Simulation summary

Q: What does r2SCAN meta-GGA give for orthorhombic Ge4 La3 Ni2 Pt2 [Immm, No. 71]?
A: The unscreened plasma energy of free electrons is 3.35 eV, the least unscreened plasma energy over polarisations is 2.59 eV, the lowest plasmon is 13.32 eV, the sunlight absorbed by an opaque piece is 49 %, the daylight through a 10 nm film is 39 % and the width of hyperbolic range is 0.00 eV.

Task: estimate the r2SCAN meta-GGA result for hexagonal Ga3 Mg2 Pd1 [P6_3/mmc, No. 194].
Answer: unscreened plasma energy of free electrons 5.52 eV, least unscreened plasma energy over polarisations 5.44 eV, lowest plasmon 14.74 eV, plasmonic quality −ε1/ε2 at 633 nm 0.58, sunlight absorbed by an opaque piece 30 % and daylight through a 10 nm film 14 %

Q: What does r2SCAN meta-GGA give for tetragonal Ag2 Ca2 La1 [P4/mbm, No. 127]?
A: The unscreened plasma energy of free electrons is 2.65 eV, the least unscreened plasma energy over polarisations is 2.18 eV, the lowest plasmon is 9.30 eV, the plasmonic quality −ε1/ε2 at 633 nm is 0.47, the sunlight absorbed by an opaque piece is 37 % and the daylight through a 10 nm film is 36 %.

Task: estimate the r2SCAN+rVV10 result for tetragonal Bi1 La4 Te7 [P-4m2, No. 115].
Answer: unscreened plasma energy of free electrons 4.70 eV, least unscreened plasma energy over polarisations 0.27 eV, lowest plasmon 14.99 eV, sunlight absorbed by an opaque piece 54 %, daylight through a 10 nm film 55 % and width of hyperbolic range 1.25 eV

Q: What does r2SCAN meta-GGA give for monoclinic Ag1 Al1 Ca2 [P2_1/m, No. 11]?
A: The unscreened plasma energy of free electrons is 3.85 eV, the least unscreened plasma energy over polarisations is 2.40 eV, the lowest plasmon is 3.78 eV, the width of clear window above plasmon is 0.00 eV, the plasmonic quality −ε1/ε2 at 633 nm is 1.1 and the sunlight absorbed by an opaque piece is 28 %.

Task: estimate the r2SCAN meta-GGA result for HfPd2Zn3 [P4mm].
Answer: unscreened plasma energy of free electrons 4.91 eV, least unscreened plasma energy over polarisations 3.98 eV, lowest plasmon 12.18 eV, plasmonic quality −ε1/ε2 at 633 nm 0.53, sunlight absorbed by an opaque piece 35 % and daylight through a 10 nm film 35 %

Task: estimate the r2SCAN meta-GGA result for Ta2Rh5Pt [Pbam].
Answer: unscreened plasma energy of free electrons 4.89 eV, least unscreened plasma energy over polarisations 4.74 eV, lowest plasmon 9.91 eV, sunlight absorbed by an opaque piece 41 %, daylight through a 10 nm film 10 % and width of hyperbolic range 0.00 eV

Q: What does r2SCAN meta-GGA give for cubic Pt1 Rh1 Sc1 Ti1 [F-43m, No. 216]?
A: The unscreened plasma energy of free electrons is 5.69 eV, the lowest plasmon is 12.18 eV, the plasmonic quality −ε1/ε2 at 633 nm is 0.47, the sunlight absorbed by an opaque piece is 39 %, the daylight through a 10 nm film is 52 % and the mean interband ε2 from 800 to 2500 nm is 28.

Q: What does r2SCAN meta-GGA give for orthorhombic Ga2 Y1 Zn4 [Cmmm, No. 65]?
A: The unscreened plasma energy of free electrons is 6.04 eV, the least unscreened plasma energy over polarisations is 5.82 eV, the lowest plasmon is 13.76 eV, the plasmonic quality −ε1/ε2 at 633 nm is 0.04, the sunlight absorbed by an opaque piece is 36 % and the daylight through a 10 nm film is 15 %.

Task: estimate the r2SCAN meta-GGA result for orthorhombic B2 Ti2 V1 [Immm, No. 71].
Answer: unscreened plasma energy of free electrons 3.45 eV, least unscreened plasma energy over polarisations 2.46 eV, lowest plasmon 10.70 eV, sunlight absorbed by an opaque piece 44 %, daylight through a 10 nm film 23 % and width of hyperbolic range 0.00 eV

Task: estimate the r2SCAN meta-GGA result for tetragonal Ag1 Cu2 [I4/mmm, No. 139].
Answer: unscreened plasma energy of free electrons 8.65 eV, least unscreened plasma energy over polarisations 8.16 eV, plasmonic quality −ε1/ε2 at 633 nm 2.2, sunlight absorbed by an opaque piece 17 %, daylight through a 10 nm film 43 % and width of hyperbolic range 0.00 eV

Q: What does r2SCAN meta-GGA give for cubic Fe4 Sc1 Sn1 [F-43m, No. 216]?
A: The unscreened plasma energy of free electrons is 3.05 eV, the lowest plasmon is 15.85 eV, the plasmonic quality −ε1/ε2 at 633 nm is 0.05, the sunlight absorbed by an opaque piece is 43 %, the daylight through a 10 nm film is 22 % and the mean interband ε2 from 800 to 2500 nm is 42.

Task: estimate the r2SCAN meta-GGA result for trigonal Al3 Be8 Tc1 [P3m1, No. 156].
Answer: unscreened plasma energy of free electrons 3.13 eV, least unscreened plasma energy over polarisations 1.81 eV, lowest plasmon 19.59 eV, sunlight absorbed by an opaque piece 42 %, daylight through a 10 nm film 16 % and width of hyperbolic range 0.00 eV

Task: estimate the r2SCAN meta-GGA result for tetragonal Ru1 Ta2 Zr2 [I4/mmm, No. 139].
Answer: unscreened plasma energy of free electrons 4.93 eV, least unscreened plasma energy over polarisations 2.78 eV, lowest plasmon 19.56 eV, sunlight absorbed by an opaque piece 38 %, daylight through a 10 nm film 19 % and width of hyperbolic range 0.00 eV

Q: What does r2SCAN meta-GGA give for Mg3Zr2In3 [Pmmm]?
A: The unscreened plasma energy of free electrons is 4.26 eV, the least unscreened plasma energy over polarisations is 4.10 eV, the lowest plasmon is 13.16 eV, the sunlight absorbed by an opaque piece is 48 %, the daylight through a 10 nm film is 23 % and the width of hyperbolic range is 0.00 eV.

Q: What does r2SCAN meta-GGA give for cubic N4 Ti1 W3 [Pm-3m, No. 221]?
A: The unscreened plasma energy of free electrons is 8.62 eV, the lowest plasmon is 17.62 eV, the plasmonic quality −ε1/ε2 at 633 nm is 3.9, the sunlight absorbed by an opaque piece is 10 %, the daylight through a 10 nm film is 25 % and the mean interband ε2 from 800 to 2500 nm is 54.

Q: What does r2SCAN+rVV10 give for Sn3Bi [Immm]?
A: The unscreened plasma energy of free electrons is 8.90 eV, the least unscreened plasma energy over polarisations is 8.71 eV, the lowest plasmon is 13.67 eV, the plasmonic quality −ε1/ε2 at 633 nm is 1.7, the sunlight absorbed by an opaque piece is 13 % and the daylight through a 10 nm film is 14 %.

Q: What does r2SCAN meta-GGA give for hexagonal Pt3 Sr2 Zn1 [P6_3/mmc, No. 194]?
A: The unscreened plasma energy of free electrons is 3.61 eV, the lowest plasmon is 11.71 eV, the plasmonic quality −ε1/ε2 at 633 nm is 0.01, the sunlight absorbed by an opaque piece is 44 %, the daylight through a 10 nm film is 31 % and the width of hyperbolic range is 0.00 eV.

Q: What does r2SCAN meta-GGA give for tetragonal La1 Mg1 Sc1 Sn2 [I-4m2, No. 119]?
A: The unscreened plasma energy of free electrons is 2.70 eV, the least unscreened plasma energy over polarisations is 2.25 eV, the lowest plasmon is 12.89 eV, the sunlight absorbed by an opaque piece is 50 %, the daylight through a 10 nm film is 30 % and the width of hyperbolic range is 0.00 eV.

Q: What does r2SCAN meta-GGA give for tetragonal Au5 Cu1 Zn4 [P4/mmm, No. 123]?
A: The unscreened plasma energy of free electrons is 8.92 eV, the least unscreened plasma energy over polarisations is 8.64 eV, the plasmonic quality −ε1/ε2 at 633 nm is 2.1, the sunlight absorbed by an opaque piece is 17 %, the daylight through a 10 nm film is 37 % and the width of hyperbolic range is 0.00 eV.

Task: estimate the r2SCAN+rVV10 result for Y4AuTe2S [P2/m].
Answer: unscreened plasma energy of free electrons 2.61 eV, least unscreened plasma energy over polarisations 2.03 eV, lowest plasmon 15.32 eV, sunlight absorbed by an opaque piece 57 %, daylight through a 10 nm film 52 % and width of hyperbolic range 0.00 eV

Q: What does r2SCAN meta-GGA give for orthorhombic Cu5 Pd6 Te1 [Immm, No. 71]?
A: The unscreened plasma energy of free electrons is 4.16 eV, the least unscreened plasma energy over polarisations is 3.50 eV, the plasmonic quality −ε1/ε2 at 633 nm is 0.42, the sunlight absorbed by an opaque piece is 36 %, the daylight through a 10 nm film is 27 % and the width of hyperbolic range is 0.00 eV.

Task: estimate the r2SCAN meta-GGA result for monoclinic Ag1 Ca2 Ga1 N1 [P2_1/m, No. 11].
Answer: unscreened plasma energy of free electrons 3.29 eV, least unscreened plasma energy over polarisations 2.23 eV, lowest plasmon 10.75 eV, plasmonic quality −ε1/ε2 at 633 nm 0.28 and sunlight absorbed by an opaque piece 47 %

Q: What does r2SCAN meta-GGA give for tetragonal Hf1 Mo2 [I4/mmm, No. 139]?
A: The unscreened plasma energy of free electrons is 6.11 eV, the least unscreened plasma energy over polarisations is 4.14 eV, the lowest plasmon is 10.56 eV, the sunlight absorbed by an opaque piece is 38 %, the daylight through a 10 nm film is 12 % and the width of hyperbolic range is 0.00 eV.

Q: What does r2SCAN meta-GGA give for orthorhombic Ga1 In2 Rh3 [Cmmm, No. 65]?
A: The unscreened plasma energy of free electrons is 5.01 eV, the least unscreened plasma energy over polarisations is 4.49 eV, the lowest plasmon is 16.95 eV, the sunlight absorbed by an opaque piece is 45 %, the daylight through a 10 nm film is 30 % and the width of hyperbolic range is 0.00 eV.

Q: What does r2SCAN meta-GGA give for orthorhombic In1 La2 Ni2 [Cmmm, No. 65]?
A: The unscreened plasma energy of free electrons is 3.78 eV, the least unscreened plasma energy over polarisations is 2.58 eV, the lowest plasmon is 11.62 eV, the plasmonic quality −ε1/ε2 at 633 nm is 0.19, the sunlight absorbed by an opaque piece is 40 % and the daylight through a 10 nm film is 24 %.

Task: estimate the r2SCAN meta-GGA result for hexagonal Nb4 Rh1 S8 [P6_3/mmc, No. 194].
Answer: unscreened plasma energy of free electrons 1.74 eV, least unscreened plasma energy over polarisations 1.58 eV, lowest plasmon 21.55 eV, sunlight absorbed by an opaque piece 61 %, daylight through a 10 nm film 43 % and width of hyperbolic range 0.00 eV

Task: estimate the r2SCAN meta-GGA result for monoclinic Al7 La3 Pt4 [C2/m, No. 12].
Answer: unscreened plasma energy of free electrons 3.00 eV, least unscreened plasma energy over polarisations 2.32 eV, lowest plasmon 14.55 eV, plasmonic quality −ε1/ε2 at 633 nm 0.39, sunlight absorbed by an opaque piece 38 % and daylight through a 10 nm film 26 %

Task: estimate the r2SCAN meta-GGA result for orthorhombic Ag5 Al5 Y2 [Pmmm, No. 47].
Answer: unscreened plasma energy of free electrons 4.72 eV, least unscreened plasma energy over polarisations 4.42 eV, lowest plasmon 12.19 eV, sunlight absorbed by an opaque piece 43 %, daylight through a 10 nm film 20 % and width of hyperbolic range 0.00 eV

Q: What does r2SCAN meta-GGA give for Ag7Sb [Fm-3m]?
A: The unscreened plasma energy of free electrons is 6.02 eV, the plasmonic quality −ε1/ε2 at 633 nm is 1.9, the sunlight absorbed by an opaque piece is 21 %, the daylight through a 10 nm film is 35 % and the mean interband ε2 from 800 to 2500 nm is 59.

Task: estimate the r2SCAN meta-GGA result for orthorhombic Co1 Cu1 Rh1 Ta1 [Pmmm, No. 47].
Answer: unscreened plasma energy of free electrons 3.17 eV, least unscreened plasma energy over polarisations 2.95 eV, lowest plasmon 15.74 eV, sunlight absorbed by an opaque piece 40 %, daylight through a 10 nm film 11 % and width of hyperbolic range 0.00 eV

Task: estimate the r2SCAN meta-GGA result for Sr2Al3 [Fdd2].
Answer: unscreened plasma energy of free electrons 2.62 eV, least unscreened plasma energy over polarisations 1.85 eV, lowest plasmon 11.30 eV, plasmonic quality −ε1/ε2 at 633 nm 0.41, sunlight absorbed by an opaque piece 40 % and daylight through a 10 nm film 29 %